First-principles data

crystal  method  phonon entropy Sph(50 K) [J/(mol K)]  phonon entropy Sph(100 K) [J/(mol K)]  phonon entropy Sph(200 K) [J/(mol K)]  phonon entropy Sph(298 K) [J/(mol K)]  phonon entropy Sph(600 K) [J/(mol K)]  phonon entropy Sph(1000 K) [J/(mol K)]
L21 AlCo2Mn  r2SCAN  2.4  17.6  58.0  90.8  155.6  205.6